spurrite (Ca5Si2O8(CO3)), lanthanum at the calcium position, lattice site 4e (0.04, 0.06, 0.26), growth environment where the defect forms most readily / r²SCAN with HSE06 band edges / charge-state +1 formation energy (E_F at the VB maximum) -2.86 eV / charge-state 0 formation energy (E_F at the VB maximum) 2.10 eV / charge-state -1 formation energy (E_F at the VB maximum) 6.77 eV
La4SnTe3 in I4/mmm / r²SCAN+rVV10 / La 5d contribution to N(E_F) in states per eV per La atom 0.62 / La 4f contribution to N(E_F) in states per eV per La atom 0.13 / Sn 5s contribution to N(E_F) in states per eV per Sn atom 0.004 / Sn 5p contribution to N(E_F) in states per eV per Sn atom 0.20 / Te 5s contribution to N(E_F) in states per eV per Te atom 0.003 / Te 5p contribution to N(E_F) in states per eV per Te atom 0.055
Ba2SnTe2Se2 in P21/m, (010) surface, ending in Se over Ba2SnTe2 / r²SCAN+rVV10 / outward relaxation of surface Se atoms relative to the slab center -0.09 Å
InGaO3(11-20) on top of Sr2Ta2O7(010) / r²SCAN+rVV10 with HSE06 band edges / valence band lineup (film measured from the substrate) 0.461 eV / conduction band lineup (film measured from the substrate) -0.599 eV
C12H6N4O2Zn in #7 / r²SCAN+rVV10 / K/G 2.50 / longitudinal sound velocity 4.41 km/s / transverse acoustic velocity 2.25 km/s / average sound velocity 2.52 km/s / Debye temperature θ_D 344 K / κ_ph,min 1.0 W/mK
Cd(IO3)F in #19 / r2SCAN / average Bader volume per Cd atom 14.4 Å³ / average Bader volume per I atom 15.3 Å³ / average Bader volume per O atom 15.0 Å³ / average Bader volume per F atom 13.6 Å³
Ca2PI in #156 / SCAN / heat of formation -1.61 eV per atom
Pa(110)/Cu3Au(111) interface / r²SCAN+rVV10 / work per unit area to separate the interface into two free surfaces 3.19 J/m² / closest atomic contact across the interface 2.77 Å / contact potential difference V_CPD -1.18 eV